Simulation summary

Sr2Mn(OH)6 (space group P21/c) by r²SCAN+U (remark: without LO-TO splitting) => highest optical phonon frequency at Γ 3724 cm^-1
AuSnSb2 (space group Cmmm) by PBEsol (remark: without LO-TO splitting) => highest optical phonon frequency at Γ 141 cm^-1
O$_2$Sc (space group #12) by r2SCAN (remark: without LO-TO splitting) => highest optical phonon frequency at Γ 963 cm^-1
MnCo4Tl2In (space group Pmmm) by r2SCAN (remark: doubtful; without LO-TO splitting) => highest optical phonon frequency at Γ 225 cm^-1
MoTa$_3$ (space group #71) by PBEsol (remark: without LO-TO splitting) => highest optical phonon frequency at Γ 214 cm^-1
BiCuO$_4$ (space group #65), (001) biaxial strain, ε$_∥$ = +1%, ε$_⊥$ = 0 by r2SCAN (remark: without LO-TO splitting) => highest optical phonon frequency at Γ 580 cm^-1
In8PAs6Sb (space group R3m) by PBEsol (remark: without LO-TO splitting) => highest optical phonon frequency at Γ 305 cm^-1
Al4N3P (space group P-43m) by PET-MAD-S 1.6 (machine-learned potential) (remark: without LO-TO splitting) => highest optical phonon frequency at Γ 606 cm^-1